Calculated properties

crystal & space group & case & functional & remark & result & lab value \\
\hline
SrBi2S4 & Pnma & - & r²SCAN+rVV10 & - & energy above hull (E$_{hull}$) 1 meV per atom; cohesive energy 3.81 eV/atom; density ρ 5.86 g/cm^3; energy of formation including the spin-orbit interaction -0.948 eV/atom & - \\
pharmacolite (CaHAsO$_{4}$·2H$_{2}$O) & - & - & r²SCAN+rVV10 & - & m*$_{DOS}$,h 14 m_0; effective density of states in the valence band at room temperature 1.4e+21 per cm³; E(VB) − E(VB−1) 0.01 eV & - \\
Zr2Co3Pt & R-3m & - & r²SCAN & metallic, and in good metals electrons carry most of the heat & ratio of bulk modulus to shear modulus 2.19; longitudinal elastic wave velocity (v$_{l}$) 5.18 km s⁻¹; shear wave velocity 2.76 km s⁻¹; mean sound speed 3.08 km s⁻¹; Debye temperature T$_{D}$ 372 K; minimum lattice thermal conductivity 0.98 W/(m K) & - \\
orthorhombic BaAuIn$_{2}$Ga & No. 44 & - & r²SCAN & - & elastic tensor component C$_{11}$ 90.8 GPa; elastic tensor component C$_{12}$ 26.7 GPa; elastic tensor component C$_{13}$ 41.2 GPa; elastic tensor component C$_{22}$ 80.4 GPa; elastic tensor component C$_{23}$ 49.8 GPa; elastic tensor component C$_{33}$ 80.3 GPa & - \\
orthorhombic Y$_{2}$CuInS$_{4}$ & No. 63 & p-type carriers & HSE06 with spin–orbit coupling & - & largest ratio of power factor to scattering time at room temperature with a thermopower of at least 100 μV/K in magnitude 3.6 ×10¹⁰ W/(m K² s); largest ratio of power factor to scattering time at 600 K with a thermopower of at least 100 μV/K in magnitude 9.6 ×10¹⁰ W/(m K² s) & - \\
rhombohedral Ca$_{2}$Au$_{9}$Sn & No. 166 & - & r²SCAN & - & interband part of Im ε(ω) at a photon energy of 0.5 eV 82; interband part of Im ε(ω) at a photon energy of 0.75 eV 77; interband part of Im ε(ω) at a photon energy of 1 eV 68; interband part of Im ε(ω) at a photon energy of 1.25 eV 32; interband part of Im ε(ω) at a photon energy of 1.5 eV 21; interband part of Im ε(ω) at a photon energy of 2 eV 12 & - \\
CsCu3Zn2V2O10Cl & C2 & - & r²SCAN & - & separation of the two highest valence bands in the VBM spin channel 0.01 eV & - \\
orthorhombic LuMnSi & No. 62 & - & r²SCAN with spin–orbit coupling & - & magnetocrystalline anisotropy constant 0.81 MJ/m³; MAE 0.27 meV per magnetic atom & - \\
orthorhombic Sm$_{3}$RuO$_{7}$ & No. 38 & at 300 kelvin & r²SCAN & - & wavenumber below which modes carry 50% of the heat in a polycrystal with 100 nm grains 62 cm-1; wavenumber below which modes carry 90% of the heat in a polycrystal with 100 nm grains 271 cm-1 & - \\
monoclinic Al$_{2}$Si$_{2}$O$_{7}$ & No. 12 & - & r²SCAN & - & bulk modulus 195 GPa & - \\
Y2VPt3Si4 & P-4m2 & - & r²SCAN & - & V$_{zz}$(Y) 2.42 ×10²¹ V/m²; asymmetry parameter of the electric field gradient at Y 0.59; asymmetry parameter of the electric field gradient at V 0.00; absolute value of eQV_zz/h at the vanadium nucleus 0.509 MHz; highest-frequency V NQR line 0.109 MHz & - \\
rhombohedral Nb$_{3}$Mo$_{3}$PbGe & No. 146 & - & HSE06 & - & bulk modulus 215 GPa & - \\
monoclinic NbOCl$_{2}$ (niobium oxydichloride) & No. 12 & - & r²SCAN+rVV10 & - & formation enthalpy -2.12 eV/atom & NbOCl2 (C2): formation enthalpy = -185.1 kcal/mol (298 K) \\
monoclinic gallium sesquisulfide & No. 9 & N in an interstitial position & r²SCAN & - & binding energy for single-N insertion -2.38 eV; volume change on inserting one N atom 10.5 Å³; M$_{tot}$(host cell + one N atom) − M$_{tot}$(host cell) 1 Bohr magnetons & - \\
CsHBr2 & I4/mcm & - & PBEsol & - & bulk modulus 11 GPa & - \\
tetragonal Pt$_{2}$ZnAl & No. 123 & - & r²SCAN & - & bulk modulus 198 GPa & - \\